Calculations on potassium bismuth magnesium bromide (KBiMgBr6) [P312] with r²SCAN+rVV10 yield an effective mass of conduction electrons within the a–b plane of 1.2 mₑ and a c-axis electron effective mass of 1.1 mₑ. With r²SCAN+D4, we obtain for Ge2Si4As [P-3m1] (temperature: 300) a lattice thermal conductivity along the most conductive direction at 300 K (BTE, r2SCAN) of 47.43 W/mK, an average LTC at 300 K excluding isotope scattering, from r2SCAN Boltzmann transport calculations of 36.92 W/mK, a τ_4ph⁻¹/τ_tot⁻¹ for heat-carrying modes (r2SCAN-BTE, T = 300 K) of 6.0 %, a phonon MFP at 50% of cumulative κL at 300 K from the Boltzmann transport equation with r2SCAN of 114.1 nm, an a-axis lattice thermal conductivity at 300 K (r2SCAN, phonon BTE) of 47.43 W/mK and a lattice thermal conductivity along the b axis at 300 K (BTE, r2SCAN) of 47.43 W/mK. With GGA-PBEsol, we obtain for ordered Ge0.5Si0.5O2 [Cmmm] a lowest optical phonon frequency at Γ (imaginary shown as negative) of 174.7 cm-1, a directionally averaged lattice thermal conductivity κL at 300 K of 50.39 W/mK and a mean κ_lat of the monoisotopic crystal at T = 300 K of 52.81 W/mK. Calculations on zinc indium telluride (ZnIn2Te4) [P-42m] with HSE06 with spin–orbit coupling yield an intrinsic carrier concentration ni at T = 600 K of 1.5e+14 cm⁻³ and an intrinsic carrier concentration ni at T = 900 K of 1.9e+16 cm⁻³. With PBEsol with spin–orbit coupling, we obtain for NbO-type WN a ΔSC of 0.33 meV, a relative width of the superconducting gap distribution of 74 %, a λL of 44 nm, a superconducting coherence length of 270 nm, an electronic heat capacity coefficient renormalised by electron-phonon coupling of 2.3 mJ/(K² mol of formula units) and a D(EF) including both spins of 0.32 per eV per atom. Calculations on holes in barium aluminum hydride (Ba2AlH7) [C2/c] with HSE06 with spin–orbit coupling yield a Seebeck coefficient α for a doping density of 1e+18/cm³ at 900 K of 758 μV K⁻¹, a Seebeck coefficient α for a doping density of 1e+19/cm³ at 900 K of 559 μV K⁻¹, a Seebeck coefficient α for a doping density of 1e+20/cm³ at 900 K of 361 μV K⁻¹ and a Seebeck coefficient α for a doping density of 1e+21/cm³ at 900 K of 164 μV K⁻¹. With PET-OMat-S (machine-learned potential), we obtain for Ba2Au intermetallic [P-3m1] a lowest optical phonon frequency at Γ (imaginary shown as negative) of 57.82 cm-1. Calculations on Sc8Hf2Zr [C2/m] with r2SCAN meta-GGA yield an average atomic basin volume of scandium from Bader analysis of 19.2 Å³, an average atomic basin volume of hafnium from Bader analysis of 39.4 Å³ and an average atomic basin volume of zirconium from Bader analysis of 32.9 Å³. With r²SCAN+rVV10, we obtain for 7M weberite Ta2Ca2O7 an E_f of -3.36 eV/atom. Calculations on an arsenic substitutional on selenium (As_Se) in potassium thallium selenide (KTlSe2) [I4/mcm] with r²SCAN, against HSE06's band edges yield a defect donor level below the conduction band edge of 0.73 eV, an acceptor CTL w.r.t. VBM of 1.28 eV, an energy separation between the deepest defect level and the nearest band edge of 0.73 eV, an acceptor-related emission peak energy of 0.97 eV and a defect capture barrier Eb (classical) of 0.75 eV. With r²SCAN+rVV10 with HSE06 band edges, we obtain for a samarium substitutional on calcium (Sm_Ca) in calcium bismuth fluoride (Ca2BiF) [P2_1/c] (at (0.36, 0.51, 0.22), Wyckoff 4e, for the growth condition that minimizes the defect's E_f) a defect formation energy of the +1 charge state for EF at the valence band edge of -0.43 eV, a defect formation energy of the 0 charge state for EF at the valence band edge of 1.01 eV, a defect formation energy of the -1 charge state for EF at the valence band edge of 2.59 eV and a defect formation energy of the -2 charge state for EF at the valence band edge of 4.53 eV. With r²SCAN+rVV10, we obtain for ZnGeP2(110) on top of CuAlS2(110) (remark: not checked against measurements) a hole barrier from ZnGeP2 into CuAlS2 of 0.27 eV and an electron barrier from CuAlS2 into ZnGeP2 of -0.58 eV.